Simulation summary

Q: What does DFT (r2SCAN) give for tetragonal YbSn (space group P4/mmm, #123)?
A: The energy above the convex hull is 13 meV atom⁻¹, the E$_{coh}$ is 3.37 eV/atom, the DOS at the Fermi level is 0.61 per eV per atom, the Sommerfeld constant without mass enhancement is 2.90 mJ/(mol K²), the density is 9.18 g cm⁻³ and the ΔE$_f$ with SOC is -0.722 eV/atom.